Computed values

Within r2SCAN, Pd3AgZn (space group C2/m, monoclinic) is found to have an energy above hull of 16 meV/atom, a cohesive energy of 3.63 eV/atom, a states at Fermi level of 0.32 per eV per atom, an unenhanced Sommerfeld coefficient of 3.80 mJ/(mol K²) and a density of 10.9 g/cm³.
A (001) slab of MoAl2 (space group Cmcm, orthorhombic) (5.5 Å film) was studied in PBEsol+DMFT, where its electronic heat capacity coefficient γ equals 9.975 mJ/(mol K²).
Within r2SCAN, Zr9Co7In14 (space group Fm-3m, cubic) is found to have an energy above hull of 17 meV/atom, a cohesive energy of 4.27 eV/atom, a states at Fermi level of 0.26 per eV per atom, an unenhanced Sommerfeld coefficient of 18.3 mJ/(mol K²) and a density of 8.06 g/cm³.
Within r2SCAN, Ag3Ga2Sn (space group Cmcm, orthorhombic) is found to have an energy above hull of 99 meV/atom, a cohesive energy of 2.84 eV/atom, a states at Fermi level of 0.34 per eV per atom, an unenhanced Sommerfeld coefficient of 4.74 mJ/(mol K²), a density of 8.29 g/cm³ and a formation energy with spin-orbit coupling of 0.090 eV/atom.